DFT results

DFT-PBE gives rhombohedral indium(III) hydroxide (R-3) a unit cell volume (hexagonal axes, 84 atoms) of 786.2 Å³.
MACE-MPA-0 (machine-learned potential) gives monoclinic AlIn5As6 (Cm) a unit cell volume of 684.6 Å³ and a number of atoms in the cell of 24.
r2SCAN+rVV10 predicts that w-BN (P63mc) has a unit cell volume (Z = 2) of 23.52 Å³.
DFT-r2SCAN predicts that tetragonal dibarium titanate (I4/mmm) has a unit cell volume of 214.2 Å³ and a number of atoms in the cell of 14.
DFT-r2SCAN gives orthorhombic YNi5As2 (Immm) a conventional cell volume (Z = 2) of 221.8 Å³.
DFT-r2SCAN predicts that monoclinic Pb3SeSTe (C2/c) has a unit-cell volume (Z = 4) of 728.7 Å³.
DFT-r2SCAN gives trigonal Hf5BN3 (P3m1) a unit cell volume (9 atoms) of 121.0 Å³.
DFT-r2SCAN gives orthorhombic GaAlSbAs (Pmm2) a volume of the conventional unit cell of 103.8 Å³ and a number of formula units Z of 1.
DFT-r2SCAN gives BaSrCeBiO6 (P-1) a unit cell volume of 328.0 Å³ and a number of formula units Z of 2.
DFT-r2SCAN predicts that orthorhombic Sr2Ru4Si3Ge (Amm2) has a cell volume of 371.6 Å³, a number of atoms in the cell of 20 and a volume per atom of 18.58 Å³.
DFT-PBEsol predicts that trigonal ScPt2In2 (P-3m1) has a volume of the unit cell of 98.35 Å³ and a number of formula units Z of 1.
DFT-r2SCAN predicts that PmNbO4 (C2/c) has a volume of the conventional unit cell of 315.8 Å³, a number of formula units Z of 4 and a volume per atom of 13.16 Å³.